| Formula | Symmetry | Case | Functional | Remark | Result |
|---|---|---|---|---|---|
| Ti₄VSi₃ | #140 | - | DFT (r2SCAN) | - | total magnetic moment per atom 0.00 μB/atom |
| SbAsF6 | Fdd2 | - | DFT (r2SCAN) | without LO-TO splitting | highest-frequency Γ mode without LO–TO splitting 701 1/cm |
| iridium (Ir) | - | uniaxial [001] strain of +3.6%, laterally clamped | DFT (PBE) | - | ρλ figure of merit for basal-plane transport 3.915 10⁻¹⁶ Ω m²; ρ × λ parallel to the c axis 3.620 10⁻¹⁶ Ω m²; strain energy 31.56 meV/atom; stress along the uniaxial loading direction (positive for tension) 17.98 GPa |
| L12 Pd₃Pb | - | - | DFT (PBE) | - | total magnetic moment per atom 0.00 μB/atom |